Computed values

crystal  space group  system  functional  remark  result
PtRhFeNb  No. 47  -  r²SCAN  -  magnitude of the Nb spin magnetic moment with spin-orbit coupling 0.59 μB; magnitude of the Fe spin magnetic moment with spin-orbit coupling 2.73 μB; spin contribution to the total magnetic moment with SOC 1.90 μB per formula unit
diamond-cubic germanium  -  substitutional Sb next to substitutional P  r²SCAN  -  complex binding energy ((P_Ge-Sb_Ge)²⁺ from P_Ge⁺ + Sb_Ge⁺, energy released on pairing) -0.41 eV
ZrPa₂Sr₃N₆  No. 12  -  r²SCAN  -  DOS(EF) 0.55 per eV per atom
Pd₃Te₂(010) (Cmcm) deposited on MgAl₂O₄(110) (Fd3̄m)  -  -  r2SCAN+rVV10 with HSE06 band edges  this method failed a lab check: a barrier's change between two metals on one substrate  n-type barrier height 3.56 eV; p-type barrier height 3.71 eV
InTaS₂  No. 187  +2.4% uniaxial strain along [0001]  HSEsol  -  calculated E_gap 0.0 eV
Zr12In3Ga  P4/mmm  -  r²SCAN  -  real part of the dielectric function at 633 nm -1.6; absorptive part ε2 of the complex permittivity for 633 nm light 21
h-tungsten trioxide  No. 193  hole transport  r2SCAN + spin-orbit coupling  -  (PF/τ)_max (300 K) 25 ×10¹⁰ W/(m K² s); (PF/τ)_max (600 K) 48 ×10¹⁰ W/(m K² s); (PF/τ)_max (900 K) 61 ×10¹⁰ W/(m K² s)
C20H16F8I4O4  P-1  -  r2SCAN + spin-orbit coupling  -  valence-band spin splitting 0.00 meV; spin-splitting parameter α of the valence band 0.00 eV Å; CB spin splitting 0.00 meV; conduction-band spin-splitting coefficient α 0.00 eV Å